Simulation summary

Q: What does r2SCAN give for PdCu2Sn2 (P-6m2, hexagonal)?
A: The enthalpy of formation is -0.08 eV/atom.

Task: estimate the r2SCAN result for TiAg (Pmma, orthorhombic).
Answer: mass density 7.539 g/cc, average nearest-neighbour interatomic distance 2.863 Å, unit-cell edge length a 4.661 Å, b 2.902 Å, unit-cell parameter c 5.072 Å and average Ag-site bond length (12 nearest neighbors) 2.894 Å

Q: What does r2SCAN give for MgSnN2 (I-42d)?
A: The effective e33 along the optimum direction is 0.67 C m⁻², the highest longitudinal piezoelectric charge constant d is 3.3 pC/N, the max. shear d coefficient is 6.7 pC/N, the magnitude of the hydrostatic piezoelectric strain constant is 0.0 pC/N, the maximum longitudinal piezoelectric voltage coefficient is 37.9 mV m/N and the maximum thickness-mode electromechanical coupling coefficient k_t² is 1.9 %.

Task: estimate the r2SCAN result for Cu6AlSn (P-6m2).
Answer: reflectivity (450 nm) 52 %, reflectivity (550 nm) 41 %, reflectivity (633 nm) 68 % and reflectivity (650 nm) 74 %

Task: estimate the r2SCAN result for Ba3Pb2TeO9 (P-1, triclinic).
Answer: theoretical band gap 0.75 eV

Q: What does r²SCAN + spin-orbit coupling give for Tl2Pd3(P2O7)2 (Imma, orthorhombic)?
A: The spin splitting of the valence band is 0.00 meV, the spin-splitting coefficient αVB is 0.00 eV Å, the SOC-induced conduction-band spin splitting is 0.00 meV and the SOC-induced spin-splitting parameter α (conduction band) is 0.00 eV Å.

Q: What does r2SCAN give for YAg3 (Pmmn)?
A: The magnetic moment is 0.00 μ_B/atom.

Task: estimate the r2SCAN result for Pt2Cu2ZnGa2 (C2/m).
Answer: elastic stiffness constant C11 262 GPa, elastic stiffness constant C12 148 GPa, elastic stiffness constant C13 117 GPa, elastic stiffness constant C22 213 GPa, elastic stiffness constant C23 124 GPa and elastic stiffness constant C33 196 GPa

Task: estimate the r2SCAN result for PuPt (Cmcm, orthorhombic).
Answer: magnetic moment 0.00 μ_B/atom
In experiments on it, the saturation moment per atom is 0.1 μB (CrB type, approximate, magnetization).

Q: What does r²SCAN+rVV10 give for Cs3Y2NpS6 (C2/m, monoclinic)?
A: The EFG tensor eigenvalue Vzz for Y is 2.38 ×10²¹ V/m² and the Y-site field-gradient asymmetry parameter is 0.01.

Q: What does r²SCAN+rVV10 give for AlVSeS3 (P21/m, monoclinic)?
A: The site magnetic moment (max.) is 1.52 μB, the volume magnetization μ0M is 0.00 T and the energetic preference for ferromagnetism over the lowest-lying alternative ordering is -1 meV per magnetic atom.

Task: estimate the r²SCAN+DMFT at 600 K with a fixed double counting, paramagnetic result for Co3InC (Pm-3m).
Answer: Eg (DMFT, paramagnetic) 0.0 eV, largest instantaneous local magnetic moment along one axis from DMFT 1.42 μB and DMFT long-time local moment along one axis in the paramagnetic state, maximum over sites 0.26 μB

Task: estimate the r2SCAN result for Ru2ZnSi (Cmcm, orthorhombic).
Answer: CIELAB lightness L* 68, CIELAB a* -4, colour coordinate b* -8 and chroma C* 9

Q: What does r²SCAN+U give for CsNaNpBr5 (C2/c)?
A: The Np atomic magnetic moment μ(Np) is 3.78 μB.

Q: What does r2SCAN give for Y3CrPt12 (P4/mmm)?
A: The elastic stiffness constant C11 is 270 GPa, the elastic stiffness constant C12 is 159 GPa, the elastic stiffness constant C13 is 158 GPa, the elastic stiffness constant C33 is 272 GPa, the elastic stiffness constant C44 is 90.8 GPa and the elastic stiffness constant C66 is 91.6 GPa.

Q: What does r2SCAN give for YMg5Rh6 (Cmmm, orthorhombic)?
A: The resistivity × MFP, worst axis is 11.8 ×10⁻¹⁶ Ω m².

Q: What does r2SCAN give for Ni7Pt2Cu (P-1)?
A: The free-carrier plasma frequency is 4.75 eV, the rms band velocity at the Fermi level is 3.58 ×10⁵ m/s, the λ × ρ0 is 10.8 ×10⁻¹⁶ Ω m², the lowest free-carrier plasma energy is 4.56 eV, the ωp,max is 5.04 eV and the product of bulk resistivity and mean free path (ρ0λ) along the optimal axis is 10.3 ×10⁻¹⁶ Ω m².

Q: What does r2SCAN give for Y2PdAgGa4 (Amm2)?
A: The resistivity × MFP, worst axis is 34.7 ×10⁻¹⁶ Ω m².

Q: What does rev-vdW-DF2 give for Mo2TiSe6 (P-31m)?
A: The theoretical band gap is 0.00 eV.

Task: estimate the BEEF-vdW result for Ca2HfVN4 (P2/m, monoclinic).
Answer: enthalpy of formation -1.21 eV/atom

Task: estimate the r2SCAN result for Ca2BiIrO8 (Cmmm).
Answer: magnitude of CQ(Bi) 582 MHz and position of the highest-frequency peak in the bismuth NQR spectrum 89.7 MHz

Q: What does PET-MAD-S 1.6 (machine-learned potential) give for Mg4CuGa (I422, tetragonal)?
A: The elastic stiffness coefficient c44 is 34.58 GPa and the Voigt-Reuss-Hill Poisson ratio ν_VRH is 0.285.

Q: What does r²SCAN+U give for LiCuCoF6 (P42nm, tetragonal)?
A: The CBM effective mass is 9.20 m₀.

Task: estimate the r²SCAN with HSE06 band edges result for C on O's site in SrTe3O8 (P42/m) (site 8k at 0.19 0.59 0.19, in the growth that favours it most) (remark: further charges may be stable).
Answer: energy of defect formation with the Fermi level at the gap centre 6.26 eV

Task: estimate the r2SCAN result for InTa2F11 (Ibam, orthorhombic).
Answer: energy spacing of the two uppermost valence bands 0.01 eV

Q: What does r2SCAN give for Hf3SiO8 (P-43m) (at 300 K)?
A: The median phonon mean free path for heat conduction is 18 nm, the median velocity of the phonons responsible for heat conduction is 2.9 km/s and the κ-weighted median phonon relaxation time is 6.4 ps.

Q: What does rVV10 give for PdNb2S4Se2 (C2/m, monoclinic) (+0.5% strain applied along the [010] axis)?
A: The theoretical band gap is 0.00 eV.

Q: What does r2SCAN give for PbCdO3 (Pnma, orthorhombic)?
A: The modulus of elasticity in shear is 51.9 GPa, the E is 139 GPa, the Poisson ratio (ν) is 0.34, the mass density is 9.13 g/cc, the bulk modulus is 145 GPa and the universal anisotropy index (5G_V/GR + KV/KR − 6) is 0.09.

Task: estimate the r²SCAN+rVV10 result for BaCa3Pd (I4mm, tetragonal).
Answer: magnetic moment 0.08 μ_B/atom

Task: estimate the PBEsol+DMFT result for SrRu2P2 (Fmmm).
Answer: largest long-lived d-shell local moment in the paramagnetic state 0.049 μB, maximum equal-time d-shell moment 1.426 μB and effective mass enhancement 1.082

Q: What does r²SCAN + spin-orbit coupling give for conduction electrons in La3Ga2AlO9 (P-3m1, trigonal)?
A: The thermopower at 600 K for a doping level of 1e+18 cm⁻³ is -580 μV K⁻¹, the thermopower at 600 K for a doping level of 1e+19 cm⁻³ is -382 μV K⁻¹, the thermopower at 600 K for a doping level of 1e+20 cm⁻³ is -194 μV K⁻¹ and the thermopower at 600 K for a doping level of 1e+21 cm⁻³ is -58 μV K⁻¹.

Task: estimate the LDA (VWN) result for Sc4Co3Ga (P4/mmm, tetragonal).
Answer: theoretical band gap 0.00 eV